Computed values

ScNb4Te8 (P63/mmc) by HSE06 -> calculated E$_{g}$ 0.00 eV
Ca11MgGa8Al3Si12AsN36 (P1) by r²SCAN -> calculated E$_{g}$ 2.82 eV
orthorhombic SrCd$_{2}$O$_{3}$ (Immm), in the SrZn$_{2}$O$_{3}$ lattice by HSE03 -> calculated E$_{g}$ 1.18 eV
Rb2Zn3RuF12 (R-3m) by r²SCAN -> calculated E$_{g}$ 0.79 eV
monoclinic MnTi(PO$_{4}$)$_{2}$ (P2$_{1}$/m) by HSE06 -> calculated E$_{g}$ 2.91 eV
rhombohedral AgPdF$_{3}$ (R-3c) by HSE06 -> calculated E$_{g}$ 3.44 eV
monoclinic Tl$_{3}$Cu$_{3}$V$_{2}$S$_{8}$ (C2) by r²SCAN -> calculated E$_{g}$ 1.22 eV
trigonal TlCrSnBr$_{6}$ (P312) by HSE06 -> calculated E$_{g}$ 1.86 eV
rhombohedral CaHg$_{2}$TeO$_{6}$ (R-3) by HSE06 -> calculated E$_{g}$ 2.30 eV
Cd3In3P3Se2S (Cm), at 1 GPa by DD-r2SCANH -> calculated E$_{g}$ 1.76 eV
orthorhombic PbCdSe$_{2}$ (Amm2) by r2SCANh (remark: doubtful: the step to a band edge, which was taken from another method's bands, may not hold here) -> calculated E$_{g}$ 0.18 eV
orthorhombic Ba$_{4}$Zn$_{3}$CdSn$_{4}$ (Imm2) by r2SCAN+SOC -> calculated E$_{g}$ 0.00 eV